PET-OMat-S (machine-learned potential) run on triclinic Sr2Ni (P-1) finished: unit-cell volume = 215.5 Å³, number of formula units Z = 2
DFT (r2SCAN) run on BaYPd2As2 (P-3m1) finished: unit-cell volume (6 atoms) = 138.1 Å³
DFT (r2SCAN) run on monoclinic Ca3Y3P3TeS2 (Cm) finished: unit-cell volume = 593.6 Å³, number of formula units Z = 2
HSE06+D3 run on BTe (P-3m1) finished: unit-cell volume = 84.92 Å³, number of formula units Z = 2
DFT (PBEsol) run on trigonal NbTi4Mo (P3m1) finished: unit-cell volume (6 atoms) = 97.07 Å³
DFT (PBEsol) run on tetragonal Pt5TlAs (P4/mmm) finished: unit-cell volume (Z = 1) = 115.2 Å³
DFT (PBEsol) run on monoclinic ordered Mg0.5Zn0.5SiO3 (C2/c) finished: unit-cell volume (40 atoms) = 438.1 Å³
DFT (r2SCAN) run on hexagonal HfNiAl (P-62m) finished: unit-cell volume = 138.2 Å³, number of formula units Z = 3
DFT (PBEsol) run on hexagonal LiBC (P-6m2) finished: unit-cell volume (Z = 1) = 22.79 Å³, volume per atom = 7.597 Å³
DFT (r2SCAN) run on tetragonal NbW4 (I4/m) finished: unit-cell volume (Z = 2) = 162.5 Å³
DFT (LDA) run on cubic Sc3GeN (Pm-3m) finished: unit-cell volume (5 atoms) = 77.87 Å³
HISS+SOC run on cubic ZrZn2Ga (Fm-3m) finished: unit-cell volume = 267.5 Å³, number of atoms in the cell = 16, volume per atom = 16.72 Å³
hybrid DFT (HSE06) run on orthorhombic Li4CuNBrCl (Imm2) finished: unit-cell volume (16 atoms) = 263.1 Å³
PET-OMat-S (machine-learned potential) run on tetragonal Co2Pd2Ni (I4mm) finished: unit-cell volume (Z = 2) = 127.0 Å³
r2SCAN+rVV10 run on monoclinic Sr(OH)F (Cm) finished: unit-cell volume (24 atoms) = 292.3 Å³, volume per atom = 12.18 Å³
DFT (r2SCAN) run on Te2Cl (C2/m) finished: unit-cell volume (Z = 4) = 412.8 Å³
PET-OMat-S (machine-learned potential) run on orthorhombic Sc2Ni2Ge3 (Cmcm) finished: unit-cell volume (28 atoms) = 448.9 Å³, volume per atom = 16.03 Å³
r2SCAN+rVV10 run on trigonal Mg2GePBr5 (P3m1) finished: unit-cell volume (9 atoms) = 234.7 Å³
DFT (LDA) run on tetragonal ordered BeSn0.5Si0.5As2 (I-4) finished: unit-cell volume = 317.3 Å³, number of atoms in the cell = 16
DFT (PBE) run on HfSnO4 (P-421m) finished: unit-cell volume (12 atoms) = 152.9 Å³, volume per atom = 12.74 Å³
PBE+D3 run on tetragonal TmPO4 (I41/amd) finished: unit-cell volume (24 atoms) = 278.4 Å³
OFR2 run on CdHg4Zn3S8 (P3m1) finished: unit-cell volume = 369.8 Å³, number of formula units Z = 1, volume per atom = 23.12 Å³
r2SCAN+rVV10 run on triclinic CrNbRuSe6 (P1) finished: unit-cell volume (18 atoms) = 376.0 Å³
DFT (r2SCAN) run on monoclinic CaVAsO6 (Cm) finished: unit-cell volume = 257.1 Å³, number of atoms in the cell = 18, volume per atom = 14.28 Å³
r2SCAN+rVV10 run on Sc3GaO (Pm-3m) finished: unit-cell volume (Z = 1) = 80.88 Å³, volume per atom = 16.18 Å³
r2SCAN+rVV10 run on monoclinic Sr2GaPbN (P21/m) finished: unit-cell volume = 257.8 Å³, number of atoms in the cell = 10
r2SCAN+rVV10 run on tetragonal Au2SiTe (P-4m2) finished: unit-cell volume = 102.9 Å³, number of atoms in the cell = 4, volume per atom = 25.73 Å³
DFT (r2SCAN) run on orthorhombic NaBaBN2 (Aem2) finished: unit-cell volume (Z = 4) = 346.2 Å³
PET-MAD-S 1.6 (machine-learned potential) run on monoclinic Sr6LiMgPd6 (C2/m) finished: unit-cell volume = 719.2 Å³, number of atoms in the cell = 28
DFT (r2SCAN) run on trigonal SnSi7 (P3m1) finished: unit-cell volume = 173.7 Å³, number of formula units Z = 1, volume per atom = 21.72 Å³
DFT (r2SCAN) run on monoclinic SrSeV2O8 (C2/m) finished: unit-cell volume (Z = 2) = 349.8 Å³
r2SCAN+rVV10 run on tetragonal Ni4SeO3 (I-42m) finished: unit-cell volume = 184.4 Å³, number of atoms in the cell = 16